First-principles data

| Crystal | Symmetry | Functional | Result |
|---|---|---|---|
| Cd6Zn6S9Te2Se | P31m, No. 157 | MACE-MPA-0 (machine-learned potential) | conventional cell volume (24 atoms) 601.6 Å³ |
| barium niobium oxide BaNbO3 | P63/mmc, No. 194 | DFT-r2SCAN | conventional cell volume 291.2 Å³; number of atoms in the cell 20 |
| WMoSe2Te2 | P3m1, No. 156 | PBE+D3(BJ) | conventional cell volume 131.2 Å³; number of atoms in the cell 6 |
| rubidium potassium copper chloride Rb2KCuCl6 | P21/c, No. 14 | r2SCAN+rVV10 | conventional cell volume (20 atoms) 563.2 Å³ |